DFT results

crystal; symmetry; theory; result
ZrTm4N5; C2/m; r²SCAN; "modulus of rigidity 157 GPa; E-modulus 376 GPa"
FeCu5O8; F-43m; r²SCAN+U; "modulus of rigidity 63.4 GPa; E-modulus 171 GPa; Poisson's ratio 0.35; density 5.93 g/cm^3; incompressibility K 190 GPa; elastic anisotropy (universal index) 0.27"
Fe7Ti5O18; P1; r²SCAN+U; "modulus of rigidity 71 GPa; E-modulus 189 GPa"
NbSn2; Fddd; r²SCAN; "modulus of rigidity 49 GPa; E-modulus 128 GPa"
Zr2InTe4; P2/m; r²SCAN+rVV10; "modulus of rigidity 18.7 GPa; E-modulus 46.0 GPa; Poisson's ratio 0.23; density 5.80 g/cm^3; incompressibility K 27.4 GPa; elastic anisotropy (universal index) 0.57"
Al2Ga2Co3; R-3m; r²SCAN; "modulus of rigidity 79.4 GPa; E-modulus 199 GPa; Poisson's ratio 0.25; density 6.81 g/cm^3; incompressibility K 134 GPa; elastic anisotropy (universal index) 0.61"
Ni2Be2P; P3m1; r²SCAN; "modulus of rigidity 71 GPa; E-modulus 187 GPa"
Au2Cu2Mn; C2/m; r²SCAN; "modulus of rigidity 40.8 GPa; E-modulus 112 GPa; Poisson's ratio 0.37; density 13.1 g/cm^3; incompressibility K 142 GPa; elastic anisotropy (universal index) 1.5"
christelite (Cu2Zn3(SO4)2(OH)6·4H2O); -; r²SCAN; "modulus of rigidity 18.0 GPa; E-modulus 47.3 GPa; Poisson's ratio 0.32; density 3.20 g/cm^3; incompressibility K 41.3 GPa; elastic anisotropy (universal index) 1.8"
NiHfGe2; P4/nmm; r²SCAN; "modulus of rigidity 75.0 GPa; E-modulus 190 GPa; Poisson's ratio 0.27; density 10.1 g/cm^3; incompressibility K 136 GPa; elastic anisotropy (universal index) 0.42"
Sn3Ni2Ca3; C2/m; r²SCAN; "modulus of rigidity 24.9 GPa; E-modulus 64.0 GPa; Poisson's ratio 0.29; density 5.23 g/cm^3; incompressibility K 46.6 GPa; elastic anisotropy (universal index) 0.93"
Hf3C2S; P63/mmc; r²SCAN; "modulus of rigidity 145 GPa; E-modulus 349 GPa"
In6Se7; P21/m; r²SCAN+rVV10; "modulus of rigidity 21 GPa; E-modulus 55 GPa"
ZrMoAl; Imma; r²SCAN; "modulus of rigidity 73.4 GPa; E-modulus 190 GPa; Poisson's ratio 0.29; density 6.63 g/cm^3; incompressibility K 154 GPa; elastic anisotropy (universal index) 0.19"
GaIrNi; P3m1; r²SCAN; "modulus of rigidity 51.9 GPa; E-modulus 145 GPa; Poisson's ratio 0.40; density 13.8 g/cm^3; incompressibility K 232 GPa; elastic anisotropy (universal index) 11"
B1 neodymium monoselenide; -; r²SCAN+rVV10; "modulus of rigidity 33.2 GPa; E-modulus 87.7 GPa; Poisson's ratio 0.32; density 7.06 g/cm^3; incompressibility K 82.6 GPa; elastic anisotropy (universal index) 6.3"
W2RuPt; P4/mmm; r²SCAN; "modulus of rigidity 179 GPa; E-modulus 455 GPa; Poisson's ratio 0.27; density 18.5 g/cm^3; incompressibility K 329 GPa; elastic anisotropy (universal index) 0.95"
Rh2MgP2; I4/mmm; r²SCAN; "modulus of rigidity 54.3 GPa; E-modulus 147 GPa; Poisson's ratio 0.35; density 6.56 g/cm^3; incompressibility K 167 GPa; elastic anisotropy (universal index) 0.47"
HfNiZnO4; Imma; r²SCAN+U; "modulus of rigidity 66.6 GPa; E-modulus 177 GPa; Poisson's ratio 0.33; density 7.56 g/cm^3; incompressibility K 166 GPa; elastic anisotropy (universal index) 0.56"
ordered SnTe0.5S0.5; R-3m; r²SCAN+rVV10; "modulus of rigidity 31.2 GPa; E-modulus 78.2 GPa; Poisson's ratio 0.25; density 5.95 g/cm^3; incompressibility K 52.4 GPa; elastic anisotropy (universal index) 2.0"
AgPt4Ca5; P4/mmm; r²SCAN; "modulus of rigidity 31.4 GPa; E-modulus 81.6 GPa; Poisson's ratio 0.30; density 8.36 g/cm^3; incompressibility K 67.1 GPa; elastic anisotropy (universal index) 0.07"
GaAu2SrGe; P4/nmm; r²SCAN; "modulus of rigidity 29.4 GPa; E-modulus 78.6 GPa; Poisson's ratio 0.34; density 9.73 g/cm^3; incompressibility K 80.3 GPa; elastic anisotropy (universal index) 0.56"
Sc2GeSe; I41/amd; r²SCAN; "modulus of rigidity 55 GPa; E-modulus 134 GPa"
ordered Mg0.25Zn0.75S; P-43m; r²SCAN; "modulus of rigidity 30.5 GPa; E-modulus 80.3 GPa; Poisson's ratio 0.32; density 3.56 g/cm^3; incompressibility K 73.1 GPa; elastic anisotropy (universal index) 0.92"